Simulation summary

When Ti₅Si₄ (No. 92) (600 K) is calculated with r2SCAN meta-GGA, the cutoff frequency for 50% of the phonon heat transport is 91 cm-1 and the cutoff frequency for 90% of the phonon heat transport is 162 cm-1.
We ran HSE06 hybrid DFT on LaMgGeF (No. 129) and found that its calculated energy band gap is 0.41 eV.
When LaIrPdGe₂ (No. 129) is calculated with r2SCAN meta-GGA, the La-site V_zz is 5.65 ×10²¹ V/m², the electric field gradient asymmetry η at the lanthanum nucleus is 0.00, the La NQCC (absolute value) is 28.1 MHz, the highest NQR transition frequency for La is 6.03 MHz, the Pd-site V_zz is 5.46 ×10²¹ V/m² and the electric field gradient asymmetry η at the palladium nucleus is 0.00.
When K₂TlGaSe₆ (No. 8) is calculated with OFR2 (remark: doubtful: the gap is so narrow that the bands may be inverted), the hole eff. mass (directional harmonic avg.) is 0.399 m_0.